Co2PdNi2 (space group I4mm) was studied in vdW-DF-cx (remark: another spin order may be lower), where its net moment per formula unit equals 4.92 μB. monoclinic Ge3Mn2Pd2SiSr2 (space group C2) was studied in PBEsol (remark: another spin order may be lower), where its magnetic moment equals 6.07 μB/formula unit. Within r²SCAN+rVV10, orthorhombic CaRb2Se2 (space group Ibam) is found to have a magnetic moment of 0.00 μB per formula unit. Within PBEsol, tetragonal Au2MnSe4Si (space group I-42m) (remark: another spin order may be lower) is found to have a total magnetic moment per formula unit of 4.98 μB. Within r²SCAN+rVV10, orthorhombic AgInTe2 (space group Pna21) is found to have a total magnetic moment of 0.00 μB/formula unit. Ca2CuAlSe4 (space group I-42m) was studied in r2SCAN, where its total magnetic moment equals 0.00 μB per formula unit. rhombohedral Bi2SeSn (space group R-3m) was studied in r²SCAN+rVV10, where its net magnetisation equals 0.00 μB per formula unit. Mo2VO6 (space group P42/mnm) was studied in BEEF-vdW (remark: other calculations of this phase find no net moment), where its net magnetic moment equals 1.55 μB/formula unit. NiCrF6 (space group R-3) was studied in vdW-DF-C09 (remark: not the ground state), where its total spin moment equals 4.00 μB per formula unit. orthorhombic GaTa (space group Cmcm) was studied in r2SCAN, where its net magnetic moment equals 0.00 μB per formula unit. Within r²SCAN+rVV10, LiFeSe2 (space group P-42m) is found to have a net moment of 0.00 μB/formula unit. hexagonal As3F10Na (space group P63) was studied in r2SCAN, where its magnetic moment equals 0.00 μB/formula unit. cubic Ca2HfMnO6 (space group Fm-3m) was studied in PBE+U, where its net magnetisation equals 0.00 μB per formula unit. Within r2SCAN, tetragonal AsFePd5 (space group P4/mmm) is found to have a magnetic moment per formula unit of 0.00 μB. Within r2SCAN, Cs7RbSn4Br6Cl18 (space group Cmm2) is found to have a total magnetic moment of 0.00 μB per formula unit. Within r2SCAN, rhombohedral CaEr2Hg6 (space group R-3m) (remark: 4f moments left out) is found to have a net moment of 0.00 μB/formula unit.